First-principles data

[PBE+D3(BJ)] CdSnO2 (space group P4mm): unit cell volume = 68.07 Å³, number of formula units Z = 1
[PBEsol] Y2La4O9 (space group C2/m): unit cell volume (Z = 2) = 451.5 Å³, volume per atom = 15.05 Å³
[r2SCAN] GaTa3N (space group Cmcm): unit cell volume (Z = 4) = 285.2 Å³, volume per atom = 14.26 Å³
[r2SCAN+D3(BJ)] Ba2TeSeS2 (space group Pm): unit cell volume = 191.1 Å³, number of formula units Z = 1, volume per atom = 31.84 Å³
[r2SCAN] Y2O2Se (yttrium oxyselenide) (space group P-3m1): unit cell volume = 86.55 Å³, number of atoms in the cell = 5
[r2SCAN+rVV10] AlMg3NaS5 (space group Cm): unit cell volume = 349.8 Å³, number of formula units Z = 2
[r2SCAN+rVV10] CuCdZr (space group P-6m2): unit cell volume = 52.89 Å³, number of formula units Z = 1
[r2SCAN+rVV10] Hg3SeS (space group P21/m): unit cell volume (10 atoms) = 275.6 Å³
[r2SCAN] ScHS (space group P-6m2): unit cell volume = 37.38 Å³, number of formula units Z = 1
[r2SCAN] Au3Cu2Mg2 (space group Cmmm): unit cell volume (14 atoms) = 223.2 Å³, volume per atom = 15.94 Å³
[optB88-vdW] AuRhO2 (space group P63/mmc): unit cell volume = 103.9 Å³, number of atoms in the cell = 8, volume per atom = 12.99 Å³
[PBEsol] ZnCuMg2O4 (space group P4/mmm): unit cell volume (Z = 1) = 75.02 Å³
[PBEsol] MoZr26Hf27N54 (space group P-1): unit cell volume (108 atoms) = 1250 Å³, volume per atom = 11.57 Å³
[LDA] YScO3 (space group R-3): unit cell volume (hexagonal axes, 30 atoms) = 374.1 Å³, volume per atom = 12.47 Å³
[PBEsol] NiB (space group Pnma): unit cell volume (8 atoms) = 62.97 Å³, volume per atom = 7.872 Å³
[r2SCAN] CoS (cobalt monosulfide) (space group P63/mmc): unit cell volume = 175.4 Å³, number of atoms in the cell = 12